1. V<sub>2</sub>CrPd (#40): DFT-PBEsol energy of mixing from Cr3Pd and V3Pd in the Pm-3n structure -7.767 meV/atom, Poisson's ratio (Hill average) 0.306, longitudinal speed of sound in a polycrystal 6.112 km/s, transverse speed of sound in a polycrystal 3.232 km/s, elastic Debye temperature 456.6 K